When cubic HfTiMoAl in F-43m is calculated with r2SCAN, the Hf–Al nearest-neighbor distance is 2.82 angstrom, the Hf–Mo nearest-neighbor distance is 2.82 angstrom and the Ti–Mo nearest-neighbor distance is 2.82 angstrom.
We ran r2SCAN+rVV10 on GdNbO4(010) grown on CaO2(001) and found that its interface separation energy is 0.706 J/m2, its d_min (film–substrate) is 2.33 angstrom and its interface dipole potential is 0.00450 eV.